* a-Hf22.8Si10.1Sc5.8O34.9N26.4: r2SCAN+rVV10 (remark: a learned potential made the glass) mass density ρ_m 7.378 g/cc, Young's modulus of elasticity 150.812 GPa, average cation coordination number 5.394, mean bond length 2.049 Å, per-atom formation energy -2.653 eV/atom